DFT results

According to DFT-r2SCAN, the 193Ir Mössbauer spectrum of BaIr2Sb2 in P21/m has an average Mössbauer isomer shift (IS) referenced to iridium metal of -0.38 mm/s.

At the DFT-r2SCAN level, the 193Ir Mössbauer spectrum of ScTi<sub>2</sub>Ir<sub>3</sub> in P4/mmm shows an average Mössbauer isomer shift (IS) referenced to iridium metal of 1.28 mm/s.

At the DFT-r2SCAN level, the 193Ir Mössbauer spectrum of Y2TaIr4Ge3 in P-4m2 shows an average Mössbauer isomer shift (IS) referenced to iridium metal of 0.41 mm/s.

At the DFT-r2SCAN level, the 193Ir Mössbauer spectrum of Sr<sub>2</sub>Ir<sub>3</sub>Al<sub>9</sub> in Cmcm shows an average Mössbauer isomer shift (IS) referenced to iridium metal of 0.42 mm/s.